DFT results

According to r2SCAN, Sr3Th2NpN6 in C2/m has a conventional cell volume (Z = 2) of 427.0 Å³. According to PBE, Mo2NiW in Cmm2 has a conventional cell volume (8 atoms) of 117.7 Å³. At the PBE+D3(BJ) level, Sn4S3Se2Te3 in Pm shows a conventional cell volume of 318.7 Å³ and a number of formula units Z of 1. At the PBEsol level, Nb in Im-3m shows a conventional cell volume of 34.98 Å³ and a number of atoms in the cell of 2. At the r2SCAN level, Co4FeSn5 in P4/mmm shows a conventional cell volume (Z = 1) of 153.7 Å³. According to r2SCAN+rVV10, BiFO in Pnma has a conventional cell volume (Z = 4) of 170.8 Å³. At the PBEsol level, AlLaO3 in P21/m shows a conventional cell volume (10 atoms) of 138.7 Å³ and a volume per atom of 13.87 Å³. At the PBEsol level, In2ScTe4 in Imma shows a conventional cell volume of 908.6 Å³ and a number of formula units Z of 4. According to PBEsol, HfTaN in P4/nmm has a conventional cell volume of 83.10 Å³ and a number of formula units Z of 2. At the SOGGA level, CoMn in P4/mmm shows a conventional cell volume (2 atoms) of 20.06 Å³. At the PET-OMAD-S (machine-learned potential) level, InZn2Zr3 in P4/mmm shows a conventional cell volume (Z = 1) of 113.4 Å³. According to r2SCAN, Sn2Ge3 in C2/m has a conventional cell volume (20 atoms) of 549.5 Å³ and a volume per atom of 27.47 Å³. At the PET-OMAD-S (machine-learned potential) level, CsCl-type RhIn in Pm-3m shows a conventional cell volume (Z = 1) of 32.41 Å³. At the HSE06 level, Al8Sn in I4/mmm shows a conventional cell volume (Z = 2) of 316.3 Å³ and a volume per atom of 17.57 Å³. At the r2SCAN+rVV10 level, AcLa2S3 in Immm shows a conventional cell volume of 314.2 Å³ and a number of atoms in the cell of 12. At the r2SCAN level, HgLi in Fd-3m shows a conventional cell volume (16 atoms) of 296.2 Å³ and a volume per atom of 18.51 Å³. According to r2SCAN+rVV10, CsPt2Se3 in R-3m has a conventional cell volume (hexagonal axes, 36 atoms) of 1003 Å³. At the r2SCAN+D3(BJ)-ATM level, CaF6Si in R-3 shows a conventional cell volume (hexagonal axes, Z = 3) of 308.8 Å³. According to PET-OMat-S (machine-learned potential), Hg6SeTe5 in P-4m2 has a conventional cell volume of 431.2 Å³ and a number of formula units Z of 1. According to PBE, CoFe in R-3m has a conventional cell volume (hexagonal axes, Z = 3) of 68.85 Å³. At the r2SCAN level, SbTl in P63mc shows a conventional cell volume of 150.2 Å³, a number of formula units Z of 2 and a volume per atom of 37.55 Å³. According to PET-OMAD-S+D3(BJ) (machine-learned potential), Hf3Se8Zr in P2/m has a conventional cell volume (12 atoms) of 270.6 Å³. At the HISS level, AlEuSr2 in P4mm shows a conventional cell volume of 169.3 Å³ and a number of atoms in the cell of 4. At the PET-OMat-S (machine-learned potential) level, Ga2HfMn in Cmmm shows a conventional cell volume (16 atoms) of 261.7 Å³ and a volume per atom of 16.36 Å³. According to r2SCAN, FeTcTi2 in Fm-3m has a conventional cell volume of 223.0 Å³, a number of atoms in the cell of 16 and a volume per atom of 13.94 Å³. At the r2SCAN level, Se5Sn7Te2 in R-3m shows a conventional cell volume (hexagonal axes, Z = 3) of 1202 Å³. At the PBEsol level, Cu3Ru2 in I4/mmm shows a conventional cell volume of 122.9 Å³, a number of formula units Z of 2 and a volume per atom of 12.29 Å³. At the PET-OMat-S (machine-learned potential) level, AlAs3Ga2 in P3m1 shows a conventional cell volume (Z = 2) of 284.7 Å³. According to r2SCAN, famatinite-type Cu3SbSe4 has a conventional cell volume (Z = 2) of 362.1 Å³ and a volume per atom of 22.63 Å³. At the r2SCAN level, beta-Na3S4Sb shows a conventional cell volume (Z = 2) of 368.7 Å³ and a volume per atom of 23.04 Å³. According to PET-OMat-S (machine-learned potential), Bi3NZn in Pm-3m has a conventional cell volume (Z = 1) of 121.3 Å³. According to SevenNet-l3i5 (machine-learned potential), CCuHf2 in P63/mmc has a conventional cell volume of 126.5 Å³, a number of atoms in the cell of 8 and a volume per atom of 15.81 Å³.